Computed values

Within r²SCAN, ZnV2O6 (space group Amm2) (+2% biaxial strain in the (001) plane, other dimensions held) (remark: doubtful: two programs disagree under PBEsol) is found to have a shortest V–neighbor distance in the first coordination shell of 1.567 Å.